With DFT (PBEsol), we obtain for Ca2YMg3 (space group P4/mmm, #123) a density of states within about 0.2 eV of the Fermi level of 1.050 states/eV per atom, a shear modulus (Hill average) of 15.74 GPa, a Young's modulus (Hill average) of 40.39 GPa, an elastic constant C11 of 39.40 GPa, an elastic constant C12 of 26.68 GPa and an elastic constant C13 of 27.33 GPa.
Calculations on ThNi2P2 (space group P4/nmm, #129) with r2SCAN+rVV10, with independent particles yield a film's extinction coefficient k at 365 nm of 2.26 and a film's refractive index n at 365 nm of 2.93.
With LAK, we obtain for Co_{Cu} in CuAl6 (space group I4/mmm, #139) (1 out of 5) (remark: doubtful: it includes the strain energy of another functional's geometry) a substitution energy of -0.37 eV.
Calculations on Ta2Co3Ni3 (space group Pmmm, #47) with r2SCAN + spin-orbit coupling yield an orbital moments (spins along c, Ta) of -0.006 μB and an orbital moments (spins along a, Ta) of -0.006 μB.
Calculations on Ba2CdAsP (space group Cmc2_1, #36) with HSE06 hybrid DFT yield a calculated band gap of 1.15 eV.
With r2SCAN+U, we obtain for Ti3VO8 (space group C222, #21) (remark: has imaginary modes) a most imaginary phonon frequency of -57 cm-1, a highest phonon frequency of 802 cm-1 and a highest longitudinal phonon frequency at gamma of 797 cm-1.
With r2SCAN meta-GGA, we obtain for WMnCo (space group Imma) a largest spin moment within a sphere of 2.64 μB, a mean spin splitting in the top 1 eV of filled states of 0.123 eV, a mean spin splitting in the bottom 1 eV of empty states of 0.15 eV and a best other order less best altermagnet of 130 meV per magnetic atom.
Calculations on Hf5VSi4 (space group P4/m, #83) with r2SCAN meta-GGA yield a field gradient Vzz (V) of -0.53 ×10²¹ V/m², a field gradient's asymmetry (V) of 0.00, a quadrupole coupling size (V) of 0.671 MHz, a highest NQR line (V) of 0.144 MHz, a field gradient Vzz (Si) of 2.25 ×10²¹ V/m² and a field gradient's asymmetry (Si) of 0.00.